Computed values

AlAg (space group Pmmn), +2.4% (010) biaxial strain, out-of-plane dimension fixed by DFT-r2SCAN -> DOS at E_F 0.240 states/eV per atom
PdNiGe2 (space group Pmn21) by DFT (LDA) -> DOS at E_F 0.300 states/eV per atom
TaSe2 (space group P63/mmc), sheet, 1 layer by WC -> DOS at E_F 0.906 states/eV per atom